{"formula": "BiAu2Ca8", "sg": "C2/m, no. 12", "xc": "r2SCAN meta-GGA", "E_hull [meV/atom]": 88, "E_coh [eV atom⁻¹]": 2.88, "Fermi-level density of states [per eV per atom]": 0.54, "unenhanced Sommerfeld coefficient γ [mJ/(mol K²)]": 14.1, "density ρ [g/cm3]": 4.27, "formation energy with SOC [eV atom⁻¹]": -0.535}